DFT results

* orthorhombic Ca3GeSe4 [Pmm2, no. 25], migration of the calcium vacancy, ion charge: 2, path: the easiest that leads in all three directions: r2SCAN+rVV10 on a learned potential's paths 3D migration energy Em restricted to the mobile ion's regular lattice sites 3.57 eV
* BaMg(CO3)2 [R-3], O vacancy, in the growth that favours it most: r2SCAN with HSE06 band edges energy of defect formation with the Fermi level at the gap centre 2.26 eV
* monoclinic MoV2Te6 [C2/m, no. 12]: r2SCAN+rVV10 average volume per atom 25.9 Å3/atom
* orthorhombic MoAu2PtO6 [Cmc2_1, no. 36]: r2SCAN net magnetization 0.00 μB per atom
* rhombohedral CuV2C [R3m, no. 160]: r2SCAN electrical resistivity at 300 K 62.5 micro-ohm cm
* trigonal SrLi2SiO4 [P3_121, no. 152], p-type carriers: r2SCAN + SOC (remark: The holes are so heavy that they may hop rather than move in bands, which the calculation assumes) Seebeck coefficient (1e+18 cm⁻³ doping, 600 K) 834 μV/K, Seebeck coefficient (1e+19 cm⁻³ doping, 600 K) 635 μV/K, Seebeck coefficient (1e+20 cm⁻³ doping, 600 K) 438 μV/K, Seebeck coefficient (1e+21 cm⁻³ doping, 600 K) 245 μV/K
* face-centered cubic Pb(100)/cubic MgPd(100) interface: r2SCAN+rVV10 work of separation W_sep 2.46 J m-2, shortest interatomic distance across the interface 2.74 angstrom, contact potential difference Φ(film) − Φ(substrate) -0.789 eV
* NaCl-type SrPo, (100) facet: r2SCAN+rVV10 surface electron affinity (semilocal DFT) 2.70 eV, surface ionization potential (semilocal DFT) 4.49 eV
* K3Ba2AmO6 [C2/m]: r2SCAN energy separation between the spin-up and spin-down valence band maxima 0.93 eV, absolute difference between majority- and minority-spin CBM energies 1.65 eV
* orthorhombic AlIn3As2Sb2 [Pmm2, no. 25], uniaxial strain ∥ [010]: +3%: r2SCAN0 calculated band-gap energy 1.28 eV
* monoclinic VNbO4 [P2_1/c, no. 14]: r2SCAN+U antiferromagnetic ordering temperature 87 K, T_MFA 128 K, asymptotic Curie temperature 92 K, magnon bandwidth 62 meV, max. magnon speed 5.0 km/s, minimum spin-wave velocity 3.5 km/s
* CrWN2 [Amm2]: r2SCAN density of states at the Fermi level with spin-orbit coupling 0.018 per eV per atom, atomisation energy per atom including spin-orbit effects 5.77 eV per atom
* cubic ZnSe(110)/tetragonal ZnSnP2(110) heterojunction: r2SCAN+rVV10 with HSE06 band edges (remark: not checked against measurements) VBO (film relative to the substrate) -0.53 eV, CBO (film relative to the substrate) 0.09 eV
* cubic BiK3 [Fm-3m, no. 225]: r2SCAN r2SCAN-calculated gap in the absence of spin-orbit effects 0.82 eV
* orthorhombic Al2Zn9Ba3 [Immm, no. 71]: r2SCAN volume-normalized absorption cross section of a small nanosphere in water (400–700 nm) 16 μm²/μm³, volume-normalized absorption cross section of a small nanosphere in water (700–1350 nm) 4.8 μm²/μm³
* monoclinic HgPbNa2F8 [P2/m, no. 10]: r2SCAN effective electron mass m*e (∥ [101]) 0.65 m0, electron effective mass along the b axis 1.0 m0, effective electron mass m*e (∥ [10−1]) 1.1 m0
* antiperovskite CdNi3N, (111) facet, terminated by a half layer of N, with Ni3Cd beneath: r2SCAN displacement of surface nitrogen atoms away from the middle of the slab -0.49 angstrom
* tetragonal Tl2SeCl2Br4 [I4/m, no. 87], (101) facet, 11.6 Å thin film: PBEsol surface ionisation energy 6.61 eV
* tetragonal Mg2Cu8Ag10O15 [I4_1/a, no. 88]: r2SCAN+rVV10 density 6.75 g/cm3, energy relative to competing phases 75 meV per atom, E_coh 3.90 eV per atom, electronic DOS g(EF) 0.00 per eV per atom
* tetragonal ordered Y3Mg0.5Zn0.5 [I4/mmm, no. 139]: r2SCAN average Bader volume of Y 27.5 Å^3, average Bader volume of Mg 28.0 Å^3, average Bader volume of Zn 34.5 Å^3
* monoclinic Ga2Pt4Ni3 [C2/m, no. 12]: r2SCAN rigidity modulus 60.9 GPa, Young's modulus (Y) 167 GPa, Poisson's coefficient ν 0.37, density 15 g/cm3, incompressibility K 215 GPa, universal anisotropy factor AU 0.78
* orthorhombic ZnBaF4 [Cmc2_1, no. 36]: r2SCAN frequency of the strongest IR mode 169 cm⁻¹, infrared intensity IIR of the strongest IR-active phonon 251 km/mol, total infrared intensity 1337 km/mol, max. polar LO freq. 499 cm⁻¹
* trigonal ordered CrS1.5Se0.5 [P3m1, no. 156], at 6 gigapascals: LDA+U min. optical phonon freq. at Γ (imag. as negative) 54.92 cm⁻¹
* rock-salt AgF [Fm-3m], (311) surface, ending in half a plane of Ag over F: r2SCAN surface energy σ 0.42 J m-2